First-principles data

Ba2ZnBiSb (No. 36), CB electrons / HSE06 + SOC / (S²σ/τ)_max at room temperature: 3.0 ×10¹⁰ W/(m K² s) / (S²σ/τ)_max at T = 600 K: 9.5 ×10¹⁰ W/(m K² s) / (S²σ/τ)_max at T = 900 K: 17 ×10¹⁰ W/(m K² s)